DFT results

According to r2SCAN, intermetallic GdPdAl (Pnma, orthorhombic) has a formation energy of -0.86 eV/atom.

According to HSE06, AuCeBaSe₂S (Cmcm, orthorhombic) has a calculated band gap of 2.14 eV.

At the r2SCAN+rVV10 shifted to the HSE06 gap level, CuAlBr3Cl (P1) shows an onset of direct absorption at 1 per μm of 4.42 eV, a calculated onset above band gap of 0.14 eV, an onset of direct absorption at 10 per μm of 5.60 eV, a direct absorption at 589 nm of 0.00 per μm and an efficiency of an ideal solar cell 0.5 μm thick by direct absorption of 0.0 %.

According to PBEsol, GeSiC (P3m1) (-3% uniaxial strain along [0001]) has a lowest optical phonon at the zone centre (negative if imaginary) of 76.37 cm⁻¹.

According to HSE06, a silicon antisite on the sulfur site in Ac₃Si₂S₈I (C2/c, monoclinic) (8f (0.22, 0.43, 0.41)) (remark: further charges may be stable) has a transition level above valence band (+4/+2) of 1.14 eV, a transition level below conduction band (+4/+2) of 2.86 eV, a transition level above valence band (+2/+1) of 1.40 eV, a transition level below conduction band (+2/+1) of 2.60 eV, a transition level above valence band (+1/0) of 1.51 eV and a transition level below conduction band (+1/0) of 2.50 eV.

At the r2SCAN + spin-orbit coupling level, calcium copper scandium selenide (CaCuScSe₃) (P2₁/m, monoclinic) (remark: The undoped crystal's own electrons and holes change the coefficient by 10 μV/K or more up to 10¹⁸ per cm³ at 600 K and up to 10¹⁹ at 900 K, and the second set's often at heavier doping and lower temperature too. Those values, of which some even have their sign reversed, hang on the gap, and on giving electrons and holes the same relaxation time. r2SCAN usually makes a gap too narrow. HSE06 gives these bands a gap of 1.21 eV) shows a undoped conductivity over relaxation time (300 K) of 5.3e-05 ×10¹⁸ per Ω m s, a undoped conductivity over relaxation time (600 K) of 0.034 ×10¹⁸ per Ω m s and a undoped conductivity over relaxation time (900 K) of 0.34 ×10¹⁸ per Ω m s.

According to r2SCAN, Fe3Ge2 (R-3m) has a field gradient Vzz (Fe) of -5.53 ×10²¹ V/m² and a field gradient's asymmetry (Fe) of 0.01.

At the r2SCAN+rVV10 level, intermetallic Gd₂In₃Sn₃ (Pmmm, orthorhombic) shows an elongation of the equilibrium shape of 1.01, a flatness of the equilibrium shape of 1.01, a mean surface energy of the equilibrium shape of 0.775 J/m², a formation energy of a 5 nm particle of -0.369 eV per atom and a sphericity of the equilibrium shape of 0.91.

According to r2SCAN+U, MgFeVP₄O₁₄ (P1, triclinic) has a magnetisation of 0.13 T.

According to r2SCAN, intermetallic Ni₂Pt (Cmcm, orthorhombic) has a permittivity at 633 nm (ε1) of -15 and a permittivity at 633 nm (ε2) of 25.

According to r2SCAN+rVV10, the (100) surface of Cs2HgSiTe4 (C2/c) has a surface energy of 0.23 J/m2.

According to r2SCAN+rVV10, Y₈SiBi₅ (I4̄, tetragonal) has a resistivity times mean free path along worst axis of 59.7 ×10⁻¹⁶ Ω m² and a spin polarisation of current of 87 %.

According to r2SCAN, strontium gallium nitride (Sr₃Ga₃N₅) (P1̄, triclinic) (T = 600 K) has a lattice thermal conductivity (a) of 2.0 W/(m K), a lattice thermal conductivity (b) of 1.9 W/(m K) and a lattice thermal conductivity (c) of 2.2 W/(m K).

According to r2SCAN, Mn2Ru4GaGe (R-3m) has an electrons per atom (filled shells, Mn 3d) of 5.5, a band centre from the Fermi level (filled shells, Mn 3d) of -2.86 eV, an electrons per atom (filled shells, Ru 4d) of 7.5, a band centre from the Fermi level (filled shells, Ru 4d) of -2.67 eV, an electrons per atom (filled shells, Ga 4s) of 1.1 and a band centre from the Fermi level (filled shells, Ga 4s) of -7.47 eV.

According to r2SCAN, Rh2HfSi (Cmcm) has a volume of 15.1 Å³/atom.

At the HSE06 + spin-orbit coupling level, CdSe (P63mc) shows a undoped Seebeck coefficient with scattering by density of states (900 K) of -790 μV/K.